DFT results

Task: estimate the r2SCAN+rVV10 result for NpCe2Na3Te6 (C2/m, no. 12).
Answer: mean Bader basin volume (Na) 10.3 Å³, mean Bader basin volume (Ce) 22.8 Å³, mean Bader basin volume (Np) 24.0 Å³ and mean Bader basin volume (Te) 49.8 Å³

Q: What does r²SCAN give for Rh2Ir3Pt2 (Cmmm)?
A: The mean Bader basin volume (Rh) is 13.4 Å³, the mean Bader basin volume (Ir) is 14.3 Å³ and the mean Bader basin volume (Pt) is 16.5 Å³.

Q: What does r²SCAN give for Cu5Mg4Sc (P4/mmm, no. 123)?
A: The mean Bader basin volume (Sc) is 11.3 Å³, the mean Bader basin volume (Mg) is 5.9 Å³ and the mean Bader basin volume (Cu) is 24.2 Å³.

Task: estimate the r2SCAN+rVV10 result for MgSb (Pbca).
Answer: mean Bader basin volume (Mg) 7.4 Å³ and mean Bader basin volume (Sb) 46.2 Å³

Q: What does r²SCAN give for InZn2Pd8 (C2/m, no. 12)?
A: The mean Bader basin volume (Pd) is 16.0 Å³, the mean Bader basin volume (Zn) is 11.2 Å³ and the mean Bader basin volume (In) is 14.5 Å³.

Task: estimate the r2SCAN+rVV10 result for InRbTe (Cmcm, no. 63).
Answer: mean Bader basin volume (Rb) 30.2 Å³, mean Bader basin volume (In) 31.4 Å³ and mean Bader basin volume (Te) 53.9 Å³

Task: estimate the r²SCAN result for OsLuB2 (Pnma, no. 62).
Answer: mean Bader basin volume (Lu) 12.4 Å³, mean Bader basin volume (Os) 17.9 Å³ and mean Bader basin volume (B) 8.6 Å³

Task: estimate the r²SCAN result for NdP3O9 (C2221).
Answer: mean Bader basin volume (Nd) 16.2 Å³, mean Bader basin volume (P) 2.8 Å³ and mean Bader basin volume (O) 16.3 Å³

Q: What does r²SCAN give for MnRhCuSn (F-43m)?
A: The mean Bader basin volume (Mn) is 11.5 Å³, the mean Bader basin volume (Rh) is 18.7 Å³, the mean Bader basin volume (Cu) is 13.1 Å³ and the mean Bader basin volume (Sn) is 17.1 Å³.

Task: estimate the r2SCAN+U result for TaCrBa2O6 (P63/mmc, no. 194).
Answer: mean Bader basin volume (Ba) 21.3 Å³, mean Bader basin volume (Cr) 7.7 Å³, mean Bader basin volume (Ta) 9.0 Å³ and mean Bader basin volume (O) 12.6 Å³

Task: estimate the r²SCAN result for AlTm2Si2 (Immm, no. 71).
Answer: mean Bader basin volume (Tm) 16.2 Å³, mean Bader basin volume (Al) 14.1 Å³ and mean Bader basin volume (Si) 25.3 Å³

Task: estimate the r2SCAN+rVV10 result for C13H11N3O3 (Pc, no. 7).
Answer: mean Bader basin volume (C) 10.2 Å³, mean Bader basin volume (H) 5.6 Å³, mean Bader basin volume (O) 16.8 Å³ and mean Bader basin volume (N) 10.7 Å³

Q: What does r2SCAN+rVV10 give for Ag3CeBr7 (Cm, no. 8)?
A: The mean Bader basin volume (Ag) is 22.0 Å³, the mean Bader basin volume (Ce) is 19.1 Å³ and the mean Bader basin volume (Br) is 35.4 Å³.

Task: estimate the r²SCAN result for RuTa3 (P4/mmm, no. 123).
Answer: mean Bader basin volume (Ta) 16.1 Å³ and mean Bader basin volume (Ru) 19.0 Å³

Q: What does r²SCAN give for Na2Sc2TiSe6 (C2/m)?
A: The mean Bader basin volume (Na) is 9.6 Å³, the mean Bader basin volume (Sc) is 10.6 Å³, the mean Bader basin volume (Ti) is 9.8 Å³ and the mean Bader basin volume (Se) is 35.5 Å³.

Task: estimate the r²SCAN result for Sc6Cu2Au (Immm).
Answer: mean Bader basin volume (Sc) 15.3 Å³, mean Bader basin volume (Cu) 25.4 Å³ and mean Bader basin volume (Au) 39.0 Å³

Task: estimate the r2SCAN+rVV10 result for Hf2La2O5Te2 (I4/mmm, no. 139).
Answer: mean Bader basin volume (La) 19.5 Å³, mean Bader basin volume (Hf) 11.3 Å³, mean Bader basin volume (O) 16.6 Å³ and mean Bader basin volume (Te) 37.5 Å³

Task: estimate the r²SCAN result for K2H2Se (C2/c, no. 15).
Answer: mean Bader basin volume (K) 22.9 Å³, mean Bader basin volume (H) 9.4 Å³ and mean Bader basin volume (Se) 49.5 Å³

Task: estimate the r2SCAN+rVV10 result for La8As3SeS4 (R-3m, no. 166).
Answer: mean Bader basin volume (La) 22.9 Å³, mean Bader basin volume (As) 34.0 Å³, mean Bader basin volume (Se) 32.6 Å³ and mean Bader basin volume (S) 29.2 Å³

Task: estimate the r²SCAN result for Ni4SrGe2 (I4/mcm, no. 140).
Answer: mean Bader basin volume (Sr) 17.1 Å³, mean Bader basin volume (Ni) 12.9 Å³ and mean Bader basin volume (Ge) 17.2 Å³

Task: estimate the r2SCAN+U+rVV10 result for Mn2NiO6 (C2/m, no. 12).
Answer: mean Bader basin volume (Ni) 6.8 Å³, mean Bader basin volume (Mn) 6.8 Å³ and mean Bader basin volume (O) 11.9 Å³

Q: What does r2SCAN+rVV10 give for C11H12O5 (P-1, no. 2)?
A: The mean Bader basin volume (C) is 7.1 Å³, the mean Bader basin volume (H) is 6.3 Å³ and the mean Bader basin volume (O) is 15.9 Å³.

Q: What does r²SCAN give for Ba2PdAu (P21/m)?
A: The mean Bader basin volume (Ba) is 29.9 Å³, the mean Bader basin volume (Pd) is 33.9 Å³ and the mean Bader basin volume (Au) is 35.6 Å³.

Q: What does r²SCAN give for VFe6Al (P4/mmm)?
A: The mean Bader basin volume (V) is 10.1 Å³, the mean Bader basin volume (Fe) is 13.2 Å³ and the mean Bader basin volume (Al) is 7.8 Å³.

Task: estimate the r²SCAN result for LaNi4Pt (Cmmm).
Answer: mean Bader basin volume (La) 19.1 Å³, mean Bader basin volume (Ni) 12.4 Å³ and mean Bader basin volume (Pt) 20.5 Å³

Task: estimate the r2SCAN+rVV10 result for C14H8CuF4O5 (P-1, no. 2).
Answer: mean Bader basin volume (Cu) 9.1 Å³, mean Bader basin volume (H) 5.4 Å³, mean Bader basin volume (C) 9.5 Å³, mean Bader basin volume (O) 15.7 Å³ and mean Bader basin volume (F) 15.7 Å³

Task: estimate the r2SCAN+rVV10 result for CdSr2Cl6 (P21/c, no. 14).
Answer: mean Bader basin volume (Sr) 18.5 Å³, mean Bader basin volume (Cd) 15.2 Å³ and mean Bader basin volume (Cl) 30.0 Å³

Q: What does r²SCAN give for Hf4BC2 (Cmcm, no. 63)?
A: The mean Bader basin volume (Hf) is 13.5 Å³, the mean Bader basin volume (B) is 17.8 Å³ and the mean Bader basin volume (C) is 14.1 Å³.

Task: estimate the r²SCAN result for CaGdNi2Al4 (Amm2).
Answer: mean Bader basin volume (Ca) 13.8 Å³, mean Bader basin volume (Gd) 19.1 Å³, mean Bader basin volume (Ni) 27.3 Å³ and mean Bader basin volume (Al) 14.6 Å³

Task: estimate the r²SCAN result for PbPtP2O8 (C2/m, no. 12).
Answer: mean Bader basin volume (Pb) 21.9 Å³, mean Bader basin volume (Pt) 12.0 Å³, mean Bader basin volume (P) 2.9 Å³ and mean Bader basin volume (O) 14.3 Å³

Task: estimate the r²SCAN result for hafnium monosilicide (HfSi) (Cmcm, no. 63).
Answer: mean Bader basin volume (Hf) 14.6 Å³ and mean Bader basin volume (Si) 19.1 Å³

Q: What does r²SCAN give for IrRuMn6 (P4/m, no. 83)?
A: The mean Bader basin volume (Mn) is 11.8 Å³, the mean Bader basin volume (Ru) is 18.7 Å³ and the mean Bader basin volume (Ir) is 21.0 Å³.